Computed values

Q: What does PBEsol+DMFT give for MnAl (manganese aluminum) (space group Pm-3m, No. 221) (+0.8% biaxial strain in the (001) plane)?
A: The Sommerfeld parameter γ is 44.38 mJ/(mol K²).

Q: What does PBEsol+DMFT give for WMo3C4 (space group P-6m2)?
A: The Sommerfeld parameter γ is 3.912 mJ/(mol K²).